Computed values

When Fe3Zn (Fm-3m) is calculated with PBEsol, the total spin moment is 6.76 μB per formula unit.
When CaMnO3 (No. 63) is calculated with r2SCAN+U, the total spin moment is 3.0 μB per formula unit.
When Pd3Pt3CoAl2 (Cm) is calculated with SOGGA (remark: another spin order may be lower), the total spin moment is 2.26 μB per formula unit.
When FeCo3Ni3 (No. 160) is calculated with PBEsol, the total spin moment is 9.13 μB per formula unit.
We ran r2SCAN on Ba4Sr5Ca2 (No. 12) and found that its total spin moment is 0.00 μB per formula unit.
We ran r2SCAN on TiS (No. 187) and found that its total spin moment is 0.00 μB per formula unit.
When Ba3CrMnO6 (R-3c) is calculated with r2SCAN (remark: another spin order may be lower), the total spin moment is 7.00 μB per formula unit.
When Cs3FeO4 (No. 19) is calculated with r2SCAN+U (remark: the magnetic order is undecided), the total spin moment is 3.00 μB per formula unit.
When Sn7Ge3O20 (No. 65) is calculated with HSE06, the total spin moment is 0.00 μB per formula unit.
When Fe2Sb (No. 129) is calculated with PBE (remark: not the ground state), the total spin moment is 0.00 μB per formula unit.
We ran r2SCAN on triclinic Mn4Al11 and found that its total spin moment is 2.17 μB per formula unit.
When TiCoNi6 (P4/mmm) is calculated with HSE06 (remark: another spin order may be lower), the total spin moment is 4.41 μB per formula unit.